First-principles data

crystal & space group & theory & result \\
\hline
yttrium magnesium zirconium nitride (Y$_{2}$MgZr$_{3}$N$_{6}$) & C2/m & r2SCAN & plasma frequency 4.99 eV; rms Fermi velocity 7.86 ×10⁵ m/s; resistivity times mean free path 15.9 ×10⁻¹⁶ Ω m²; lowest plasma frequency 4.71 eV; highest plasma frequency 5.28 eV; resistivity times mean free path along best axis 14.3 ×10⁻¹⁶ Ω m² \\
ScHfRuGa & P4mm & r2SCAN & plasma frequency 3.10 eV; rms Fermi velocity 4.75 ×10⁵ m/s; resistivity times mean free path 26.8 ×10⁻¹⁶ Ω m²; lowest plasma frequency 2.41 eV; highest plasma frequency 4.14 eV; resistivity times mean free path along best axis 15.6 ×10⁻¹⁶ Ω m² \\
intermetallic CaYPdZn & Amm2 & r2SCAN & plasma frequency 3.77 eV; rms Fermi velocity 4.52 ×10⁵ m/s; resistivity times mean free path 16.5 ×10⁻¹⁶ Ω m²; lowest plasma frequency 3.59 eV; highest plasma frequency 3.91 eV; resistivity times mean free path along best axis 15.4 ×10⁻¹⁶ Ω m² \\
tantalum nickel boride (TaNiB$_{3}$) & Cmcm & r2SCAN & plasma frequency 3.78 eV; rms Fermi velocity 3.40 ×10⁵ m/s; resistivity times mean free path 15.2 ×10⁻¹⁶ Ω m²; lowest plasma frequency 3.50 eV; highest plasma frequency 3.99 eV; resistivity times mean free path along best axis 14.5 ×10⁻¹⁶ Ω m² \\
intermetallic CaY$_{2}$Au$_{3}$ & P4/mmm & r2SCAN & plasma frequency 5.27 eV; rms Fermi velocity 6.51 ×10⁵ m/s; resistivity times mean free path 12.6 ×10⁻¹⁶ Ω m²; lowest plasma frequency 4.60 eV; highest plasma frequency 5.58 eV; resistivity times mean free path along best axis 11.3 ×10⁻¹⁶ Ω m² \\
rubidium copper bromide (RbCuBr$_{3}$) & I4/mmm & r²SCAN+U+rVV10 & plasma frequency 0.56 eV; rms Fermi velocity 2.29 ×10⁵ m/s; resistivity times mean free path 405 ×10⁻¹⁶ Ω m²; lowest plasma frequency 0.25 eV; highest plasma frequency 0.66 eV; resistivity times mean free path along best axis 302 ×10⁻¹⁶ Ω m² \\
PbCr5S8 & C2/m & r2SCAN & plasma frequency 1.61 eV; rms Fermi velocity 2.72 ×10⁵ m/s; resistivity times mean free path 89.2 ×10⁻¹⁶ Ω m²; lowest plasma frequency 0.36 eV; highest plasma frequency 2.70 eV; resistivity times mean free path along best axis 41.5 ×10⁻¹⁶ Ω m² \\
Fe2CoIr9 & P4/mmm & r2SCAN & plasma frequency 4.55 eV; rms Fermi velocity 3.69 ×10⁵ m/s; resistivity times mean free path 9.72 ×10⁻¹⁶ Ω m²; lowest plasma frequency 3.98 eV; highest plasma frequency 4.81 eV; resistivity times mean free path along best axis 8.96 ×10⁻¹⁶ Ω m² \\
CaZn2Ga3 & Immm & r2SCAN & plasma frequency 5.37 eV; rms Fermi velocity 8.16 ×10⁵ m/s; resistivity times mean free path 14.9 ×10⁻¹⁶ Ω m²; lowest plasma frequency 3.95 eV; highest plasma frequency 6.53 eV; resistivity times mean free path along best axis 10.5 ×10⁻¹⁶ Ω m² \\
intermetallic Sc$_{5}$RuZn$_{4}$ & P4/mmm & r2SCAN & plasma frequency 4.32 eV; rms Fermi velocity 4.53 ×10⁵ m/s; resistivity times mean free path 13.0 ×10⁻¹⁶ Ω m²; lowest plasma frequency 4.25 eV; highest plasma frequency 4.35 eV; resistivity times mean free path along best axis 12.7 ×10⁻¹⁶ Ω m² \\
intermetallic Mg$_{2}$Pt$_{9}$Cu & P4/mmm & r2SCAN & plasma frequency 5.56 eV; rms Fermi velocity 4.46 ×10⁵ m/s; resistivity times mean free path 7.95 ×10⁻¹⁶ Ω m²; lowest plasma frequency 5.16 eV; highest plasma frequency 5.75 eV; resistivity times mean free path along best axis 7.51 ×10⁻¹⁶ Ω m² \\
intermetallic ZrPd$_{8}$Al$_{2}$ & Immm & r2SCAN & plasma frequency 4.19 eV; rms Fermi velocity 5.41 ×10⁵ m/s; resistivity times mean free path 16.7 ×10⁻¹⁶ Ω m²; lowest plasma frequency 3.66 eV; highest plasma frequency 4.72 eV; resistivity times mean free path along best axis 14.0 ×10⁻¹⁶ Ω m² \\
hafnium titanium indium nitride (HfTiInN) & P$\bar{3}$m1 & r2SCAN & plasma frequency 3.13 eV; rms Fermi velocity 3.69 ×10⁵ m/s; resistivity times mean free path 21.4 ×10⁻¹⁶ Ω m²; lowest plasma frequency 2.26 eV; highest plasma frequency 3.48 eV; resistivity times mean free path along best axis 17.2 ×10⁻¹⁶ Ω m² \\
intermetallic Ca$_{2}$Al & Pnma & r2SCAN & plasma frequency 1.92 eV; rms Fermi velocity 2.48 ×10⁵ m/s; resistivity times mean free path 37.3 ×10⁻¹⁶ Ω m²; lowest plasma frequency 1.53 eV; highest plasma frequency 2.11 eV; resistivity times mean free path along best axis 28.5 ×10⁻¹⁶ Ω m² \\
strontium palladium germanide (SrPd$_{4}$Ge$_{12}$) & Im$\bar{3}$ & r2SCAN & plasma frequency 3.37 eV; rms Fermi velocity 4.14 ×10⁵ m/s; resistivity times mean free path 19.7 ×10⁻¹⁶ Ω m² \\
Rh$_{2}$SiSb & Pmn2$_{1}$ & r2SCAN & plasma frequency 3.68 eV; rms Fermi velocity 6.39 ×10⁵ m/s; resistivity times mean free path 25.2 ×10⁻¹⁶ Ω m²; lowest plasma frequency 2.64 eV; highest plasma frequency 4.95 eV; resistivity times mean free path along best axis 14.9 ×10⁻¹⁶ Ω m² \\